Calculated properties

WMo3S8 (Pm) was studied in rev-vdW-DF2, where its volume of the unit cell equals 220.6 Å³ and its number of formula units Z equals 1.
YCl2F (P63/mmc) was studied in rev-vdW-DF2, where its volume of the unit cell (Z = 2) equals 170.0 Å³.